DFT results

Compound  Method  Remark  Volumetric mass density [g cm⁻³]  Average coordination number  Bond length (mean) [Å]  Energy of formation [eV atom⁻¹]
amorphous Fe0.76B0.16Ta0.08  r²SCAN  a learned potential made the glass  8.611  12.3  2.533  0.0549